First-principles data

| Crystal | Symmetry | Functional | Bader partial charge averaged over K sites [e] | Bader partial charge averaged over Pd sites [e] | Bader partial charge averaged over Np sites [e] | Bader partial charge averaged over Te sites [e] |
|---|---|---|---|---|---|---|
| NpPdKTe₃ | P2₁/m | r2SCAN+rVV10 | 0.80 | -0.22 | 1.63 | -0.74 |